{"compound": "Na2LuScSeS3", "space_group": "Pm", "method": "r2SCAN+SOC", "volume of the conventional unit cell (Z = 1) [Å³]": 172.4, "volume per atom [Å³]": 21.55}
{"compound": "KInS", "space_group": "P21/m", "method": "r2SCAN+rVV10+SOC", "conventional cell volume [Å³]": 173.1, "number of atoms in the cell": 6, "volume per atom [Å³]": 28.85}
{"compound": "ordered In0.5Ga0.5P0.5Sb0.5", "space_group": "R3m", "method": "GGA-PBE", "conventional cell volume (hexagonal axes, 12 atoms) [Å³]": 340.9}
{"compound": "zincblende ZnO", "method": "LDA", "cell volume [Å³]": 91.37, "number of formula units Z": 4, "volume per atom [Å³]": 11.42}